## Mg16InAl12 [Cm]
r2SCAN meta-GGA results
E above hull: 13 meV/atom
cohesive energy (E_coh): 2.53 eV per atom
total DOS at the Fermi energy: 0.33 per eV per atom
band-structure Sommerfeld coefficient γ_band: 22.6 mJ/(mol K²)
ρ: 2.39 g/cm3

## LiMnIn4S8 [Cm]
r2SCAN meta-GGA results
E above hull: 31 meV/atom
cohesive energy (E_coh): 3.60 eV per atom
total DOS at the Fermi energy: 0.015 per eV per atom
band-structure Sommerfeld coefficient γ_band: 0.6 mJ/(mol K²)
ρ: 4.22 g/cm3

## CoRuNiAl [P4/mmm], superlattice period 2 + 2
PBEsol+DMFT results
electronic specific-heat coefficient γ: 28.388 mJ/(mol K²)

## LiAg2RuF8 [P2/m]
r2SCAN meta-GGA results
E above hull: 60 meV/atom
cohesive energy (E_coh): 3.61 eV per atom
total DOS at the Fermi energy: 0.12 per eV per atom
band-structure Sommerfeld coefficient γ_band: 3.4 mJ/(mol K²)
ρ: 4.55 g/cm3

## Ag2Zn9Ga [P4/mmm]
r2SCAN meta-GGA results
E above hull: 64 meV/atom
cohesive energy (E_coh): 1.78 eV per atom
total DOS at the Fermi energy: 0.29 per eV per atom
band-structure Sommerfeld coefficient γ_band: 8.2 mJ/(mol K²)
ρ: 8.09 g/cm3

## CaNi4S8 [R-3m]
PBEsol+DMFT results
electronic specific-heat coefficient γ: 26.47 mJ/(mol K²)

## delta′-niobium(III) nitride (NbN)
r2SCAN meta-GGA results
E above hull: 27 meV/atom
cohesive energy (E_coh): 6.92 eV per atom
total DOS at the Fermi energy: 0.17 per eV per atom
band-structure Sommerfeld coefficient γ_band: 0.82 mJ/(mol K²)
ρ: 8.33 g/cm3
experimental value: NbN (NaCl type, Fm-3m): density = 8.371 g/cm³ (298 K, theoretical, from lattice constants); NbN (phase not stated): cohesive energy = 7.51 eV per atom, Sommerfeld coefficient = 2.6 mJ/(mol K²) (low-temperature specific heat)

## La2IrPdC [P4/mmm]
r2SCAN meta-GGA results
E above hull: 31 meV/atom
cohesive energy (E_coh): 6.00 eV per atom
total DOS at the Fermi energy: 0.39 per eV per atom
band-structure Sommerfeld coefficient γ_band: 4.65 mJ/(mol K²)
ρ: 8.95 g/cm3
spin-orbit-corrected formation energy per atom: -0.661 eV per atom

## Ti3GaC2 [P6_3/mmc]
PBEsol+DMFT at 600 K with a fixed double counting results
magnetic-ion contribution to the states at the poorer edge of the DMFT gap (0 if there is no gap or a wide band sets it): 0.00 %
electronic heat capacity coefficient by DMFT: 4.926 mJ/(mol K²)

## RuCoCuAl [P4mm], applied [001]–[110] shear of +3%
PBEsol+DMFT results
electronic specific-heat coefficient γ: 19.116 mJ/(mol K²)

## Sc2Ti4O9 [Cc]
r2SCAN+U results
constant-volume heat capacity (Cv, 50 K): 20 J/(mol K)
constant-volume heat capacity (Cv, 100 K): 88 J/(mol K)
constant-volume heat capacity (Cv, 200 K): 219 J/(mol K)
constant-volume heat capacity (Cv, 298 K): 285 J/(mol K)
constant-volume heat capacity (Cv, 600 K): 348 J/(mol K)
constant-volume heat capacity (Cv, 1000 K): 364 J/(mol K)

## L21 TaNi2Al
PBEsol+DMFT results
electronic specific-heat coefficient γ: 5.584 mJ/(mol K²)
experimental value: Sommerfeld coefficient = 10.008 mJ/(mol K²) (Heusler)

## IrAl3 [P6_3/mmc]
r2SCAN meta-GGA results
phonon entropy Sph(50 K): 8.0 J/(mol K)
phonon entropy Sph(100 K): 28.8 J/(mol K)
phonon entropy Sph(200 K): 70.8 J/(mol K)
phonon entropy Sph(298 K): 103.6 J/(mol K)
phonon entropy Sph(600 K): 168.4 J/(mol K)
phonon entropy Sph(1000 K): 218.0 J/(mol K)

## Ag2Au6Sn [C2/m]
r2SCAN meta-GGA results
E above hull: 44 meV/atom
cohesive energy (E_coh): 3.32 eV per atom
total DOS at the Fermi energy: 0.28 per eV per atom
band-structure Sommerfeld coefficient γ_band: 6.03 mJ/(mol K²)
ρ: 15.45 g/cm3
spin-orbit-corrected formation energy per atom: -0.027 eV per atom

## CePd2Ge [Pnma]
r2SCAN meta-GGA results
E above hull: 7 meV/atom
cohesive energy (E_coh): 4.89 eV per atom
total DOS at the Fermi energy: 0.64 per eV per atom
band-structure Sommerfeld coefficient γ_band: 6.00 mJ/(mol K²)
ρ: 9.09 g/cm3

## Fe2AlB2 MAB phase, +3.6% uniaxial deformation along [100], cell otherwise fixed
PBEsol+DMFT results
electronic specific-heat coefficient γ: 34.145 mJ/(mol K²)